Simulation summary

rhombohedral lanthanum chromium oxide by MACE-MPA-0 (machine-learned potential) (remark: not the ground state) -> volume of the unit cell (hexagonal axes, 30 atoms) 368.5 Å³
Mg3CdAsSe2I [P1] by PET-OMat-S (machine-learned potential) -> volume of the unit cell (8 atoms) 241.3 Å³, volume per atom 30.17 Å³
Sc2Sb2Se3S3 [Pm] by rVV10 -> volume of the unit cell 255.7 Å³, number of atoms in the cell 10
BeZn2Si3As6 [Pna2_1] by r2SCAN -> volume of the unit cell 989.8 Å³, number of atoms in the cell 48
Cu2GeS4 [I-42m] by r2SCAN -> volume of the unit cell (Z = 2) 272.2 Å³
Sr6GeO8 [Fm-3m] by PBEsol -> volume of the unit cell 989.5 Å³, number of formula units Z 4, volume per atom 16.49 Å³
Sc2GeSb [R-3m] by PBEsol -> volume of the unit cell (hexagonal axes) 266.9 Å³, number of atoms in the cell 12, volume per atom 22.24 Å³
3R-zirconium dichloride [R3m] by revPBE (remark: it relaxed far from the starting structure) -> volume of the unit cell (hexagonal axes, 9 atoms) 269.8 Å³
Li3Ni2Si2 [R-3m] by r2SCAN -> volume of the unit cell (hexagonal axes, 21 atoms) 247.2 Å³
Ga3As2Sb [P31m] by PET-OMat-S (machine-learned potential) -> volume of the unit cell 310.2 Å³, number of formula units Z 2, volume per atom 25.85 Å³
NiRhZnGa [I-4m2] by r2SCAN -> volume of the unit cell 101.2 Å³, number of atoms in the cell 8
praseodymium gallate [Pnma] by r2SCAN -> volume of the unit cell 234.4 Å³, number of formula units Z 4
HfTa3C4 [Pm-3m] by PET-OMAD-S (machine-learned potential) -> volume of the unit cell 89.61 Å³, number of formula units Z 1
LuScS2Br2 [Pmm2] by rVV10 -> volume of the unit cell (6 atoms) 160.8 Å³
Ga4PSb3 [Pmm2] by PET-MAD-S 1.6 (machine-learned potential) -> volume of the unit cell 212.0 Å³, number of formula units Z 1
cubic boron arsenide [F-43m] by GFN1-xTB (tight binding) -> volume of the unit cell 104.5 Å³, number of atoms in the cell 8
Al2B3N5 [R3m] by LAK -> volume of the unit cell (hexagonal axes) 232.9 Å³, number of formula units Z 3
Bi6UO12 [R-3] by r2SCAN -> volume of the unit cell (hexagonal axes, 57 atoms) 936.5 Å³
Sr3SnSe [Pm-3m] by HSE12s -> volume of the unit cell (5 atoms) 194.4 Å³, volume per atom 38.88 Å³
Ta2Ni [Fmmm] by r2SCAN+rVV10 -> volume of the unit cell (Z = 4) 183.0 Å³, volume per atom 15.25 Å³
NiAs-type cobalt monosulfide [P6_3/mmc] by r2SCAN -> volume of the unit cell 52.32 Å³, number of formula units Z 2
Sc2Ru3In [P-3m1] by r2SCAN -> volume of the unit cell (Z = 1) 97.86 Å³
aluminum nitride [P4_2/mnm] by PBEsol -> volume of the unit cell 87.13 Å³, number of atoms in the cell 8
Ni2PbGa2 [P6_3/mmc] by MACE-MPA-0 (machine-learned potential) -> volume of the unit cell 175.7 Å³, number of formula units Z 2
HfZr3S8 [Cmmm] by PBEsol -> volume of the unit cell 467.1 Å³, number of atoms in the cell 24, volume per atom 19.46 Å³
9R Li [R-3m] by PET-MAD-S 1.6 (machine-learned potential) -> volume of the unit cell (hexagonal axes) 189.6 Å³, number of atoms in the cell 9
NaZn4As3 [P4/mmm] by MACE-MPA-0 (machine-learned potential) -> volume of the unit cell 174.5 Å³, number of formula units Z 1
Tl2(OH)Cl [P2_1/m] by r2SCAN+rVV10 -> volume of the unit cell (Z = 2) 206.7 Å³
sapphire (aluminium oxide) by HSE06 -> volume of the unit cell (hexagonal axes) 253.8 Å³, number of formula units Z 6
TaRu2Al [P4/mmm] by PET-OMAD-S (machine-learned potential) -> volume of the unit cell (Z = 1) 57.37 Å³
δ-AuSn [P63/mmc] by PET-OMAD-S (machine-learned potential) -> volume of the unit cell 89.96 Å³, number of formula units Z 2, volume per atom 22.49 Å³
NaLuO2 [I4_1/amd] by LAK -> volume of the unit cell (16 atoms) 207.6 Å³